Crystal	Symmetry	Method	Result
AgZnSb	C2/m	r²SCAN	average atomic basin volume of silver from Bader analysis 20.8 Å3; average atomic basin volume of zinc from Bader analysis 16.3 Å3; average atomic basin volume of antimony from Bader analysis 30.7 Å3
alpha-quartz-type BeF2	-	r²SCAN	average atomic basin volume of beryllium from Bader analysis 1.3 Å3; average atomic basin volume of fluorine from Bader analysis 15.6 Å3
ScNi9Zn2	P4/mmm, tetragonal	r²SCAN	average atomic basin volume of scandium from Bader analysis 9.2 Å3; average atomic basin volume of nickel from Bader analysis 12.0 Å3; average atomic basin volume of zinc from Bader analysis 10.5 Å3
Zr5Pb3	P6_3/mcm, hexagonal	r²SCAN	average atomic basin volume of zirconium from Bader analysis 19.1 Å3; average atomic basin volume of lead from Bader analysis 31.2 Å3
Sc4IrAu2Zn	R-3m, rhombohedral	r²SCAN	average atomic basin volume of scandium from Bader analysis 10.9 Å3; average atomic basin volume of iridium from Bader analysis 28.6 Å3; average atomic basin volume of gold from Bader analysis 27.7 Å3; average atomic basin volume of zinc from Bader analysis 20.5 Å3
CsBa2Cl5	P2_1/c, monoclinic	r²SCAN+rVV10	average atomic basin volume of cesium from Bader analysis 37.2 Å3; average atomic basin volume of barium from Bader analysis 26.2 Å3; average atomic basin volume of chlorine from Bader analysis 33.5 Å3
Ba2MnInS5	Cmc2_1, orthorhombic	r²SCAN+rVV10	average atomic basin volume of barium from Bader analysis 25.4 Å3; average atomic basin volume of manganese from Bader analysis 11.9 Å3; average atomic basin volume of indium from Bader analysis 16.2 Å3; average atomic basin volume of sulfur from Bader analysis 29.3 Å3
CuAsTe	C2/m, monoclinic	r²SCAN	average atomic basin volume of copper from Bader analysis 14.1 Å3; average atomic basin volume of arsenic from Bader analysis 26.5 Å3; average atomic basin volume of tellurium from Bader analysis 32.5 Å3